{"compound": "SrCdZnAs2", "space_group": "#156", "method": "SevenNet-l3i5 (machine-learned potential)", "unit cell volume [Å³]": 125.2, "number of atoms in the cell": 5}
{"compound": "CuSi2P3", "space_group": "#8", "method": "r2SCAN+D4", "unit cell volume (Z = 2) [Å³]": 211.9, "volume per atom [Å³]": 17.66}